Task: estimate the r2SCAN+rVV10, harmonic result for Sr8PtN4 in #166.
Answer: maximum phonon frequency (dispersion-corrected r2SCAN) 430 cm-1, vibrational contribution to the entropy at 298 K (r²SCAN with dispersion) 445 J/(mol K), frequency of the most unstable phonon mode in r2SCAN with van der Waals corrections (negative, or 0 if none is unstable) 0 cm-1, one-dimensional root-mean-square displacement of platinum at 0 K from dispersion-corrected r2SCAN 0.04029 angstrom, r²SCAN average force constant of platinum 58 N/m and square root of the one-axis MSD of platinum atoms at 298 K calculated with the r²SCAN functional 0.124 angstrom

Task: estimate the PBEsol+DMFT result for Ta7Mo in P4/mmm.
Answer: coefficient of the T-linear term in the electronic heat capacity 22.816 mJ/(mol K²)

Q: What does r2SCAN+rVV10 give for BaAu2InBi in #119?
A: The E_hull is 84 meV per atom, the cohesion energy is 3.58 eV/atom, the DOS at the Fermi level is 0.48 per eV per atom, the bare electronic specific heat coefficient γ is 5.60 mJ/(mol K²), the volumetric mass density is 10.44 g cm⁻³ and the ΔHf (incl. SOC) is -0.566 eV/atom.

Task: estimate the r²SCAN result for SrNiGe in C2/m.
Answer: E_hull 5 meV per atom, cohesion energy 3.99 eV/atom, DOS at the Fermi level 0.54 per eV per atom, bare electronic specific heat coefficient γ 3.84 mJ/(mol K²) and volumetric mass density 5.36 g cm⁻³